At the r²SCAN's bands fitted to HSE06's (with spin-orbit coupling) level, Rb$_{5}$AuI$_{4}$ [I4/mmm, tetragonal] (temperature: 300, bands: hse06, carriers: holes, doping: 19) shows a HSE06+SOC band gap of the bands used of 3.47 eV.

According to r²SCAN's bands fitted to HSE06's (with spin-orbit coupling), Pb$_{3}$Cd$_{2}$O$_{8}$ [P6$_{3}$mc, hexagonal] (temperature: 900, bands: hse06, carriers: electrons, doping: 19) has a HSE06+SOC band gap of the bands used of 1.24 eV.

At the r²SCAN's bands fitted to HSE06's (with spin-orbit coupling) level, BaTa$_{2}$Se$_{4}$ [Pbcm, orthorhombic] (temperature: 600, bands: hse06, carriers: holes, doping: 19) shows a HSE06+SOC band gap of the bands used of 0.79 eV.

According to r²SCAN's bands fitted to HSE06's (with spin-orbit coupling), Cu3HgZn2GaSiTe8 [P-4] (temperature: 600, bands: hse06, carriers: holes, doping: 19) has a HSE06+SOC band gap of the bands used of 0.76 eV.

At the r²SCAN's bands fitted to HSE06's (with spin-orbit coupling) level, Ba2InO3F [P4/nmm] shows a HSE06+SOC band gap of the bands used of 3.62 eV.